DFT (r2SCAN) predicts that Ba3Cu2Si4 (space group #12) has an average interband ε₂ between 800 and 2500 nm of 18.
DFT (r2SCAN) predicts that Ca4Pt3Au (space group #25) has an average interband ε₂ between 800 and 2500 nm of 12.
DFT (r2SCAN) gives Hf2SiP3 (space group #115) an average interband ε₂ between 800 and 2500 nm of 20.
DFT (r2SCAN) predicts that La3RuAl3Ge2 (space group #189) has an average interband ε₂ between 800 and 2500 nm of 17.
DFT (r2SCAN) gives TiIrPdAl (space group #119) an average interband ε₂ between 800 and 2500 nm of 30.
DFT (r2SCAN) predicts that Zr2CuGa2 (space group #127) has an average interband ε₂ between 800 and 2500 nm of 30.
DFT (r2SCAN) predicts that Ta3H2 (space group #12) has an average interband ε₂ between 800 and 2500 nm of 28.
DFT (r2SCAN) gives MgTiPd2Cu2Al2 (space group P-4m2) an average interband ε₂ between 800 and 2500 nm of 31.